Simulation summary

We ran HSE on N at the P position in Ca3Si8P14 (space group P21/c) (Wyckoff 4e, x = 0.42, y = 0.68, z = 0.72) and found that its (0/2−) transition level above the valence band is 1.50 eV and its (0/2−) transition level below the conduction band is 0.03 eV. When interstitial H in BiMg2O2(PO4) (space group Pnma) is calculated with r²SCAN with HSE06 band edges, the (+/−) transition level above the valence band is 3.63 eV and the (+/−) transition level below the conduction band is 1.45 eV. When a P-site vacancy in InAl3P4 (space group P-43m) is calculated with HSE, the (3+/+) transition level above the valence band is 0.38 eV, the (3+/+) transition level below the conduction band is 2.03 eV, the (+/0) donor level above the valence band is 1.70 eV, the (+/0) donor level below the conduction band is 0.71 eV, the (0/−) acceptor level above the valence band is 1.70 eV and the (0/−) acceptor level below the conduction band is 0.71 eV. When a Si-site vacancy in alpha-calcium silicon nitride (Wyckoff position 8c at (0.18, 0.23, 0.44)) is calculated with r²SCAN with HSE06 band edges, the (4+/3+) transition level above the valence band is 1.47 eV and the (4+/3+) transition level below the conduction band is 3.28 eV. We ran r²SCAN on Hf at the La position complexed with Si at the La position in hexagonal lanthanum oxide (remark: the host may rearrange around Hf_La–Si_La(0); Hf_La–Si_La(-2) has rearranged away from the named sites; the host may rearrange around Hf_La–Si_La(-2)) and found that its (0/2−) transition level above the valence band is 4.06 eV. When interstitial H in LaSiP3 (space group P21/c) is calculated with r²SCAN with HSE06 band edges, the (+/−) transition level above the valence band is 0.98 eV and the (+/−) transition level below the conduction band is 0.29 eV. When a N-on-O antisite in Ba2MgC6O6N6 (space group R-3) is calculated with r²SCAN with HSE06 band edges, the (2+/+) double donor level above the valence band is 0.83 eV, the (2+/+) double donor level below the conduction band is 4.86 eV, the (+/0) donor level above the valence band is 1.45 eV, the (+/0) donor level below the conduction band is 4.24 eV, the (0/−) acceptor level above the valence band is 2.82 eV and the (0/−) acceptor level below the conduction band is 2.88 eV. When Br at the S position in InSiS3 (space group C2/m) (4i site at (0.43, 0, 0.74)) is calculated with r²SCAN+rVV10 with HSE06 band edges (remark: further charges may be stable), the (+/−) transition level above the valence band is 1.61 eV and the (+/−) transition level below the conduction band is 0.68 eV.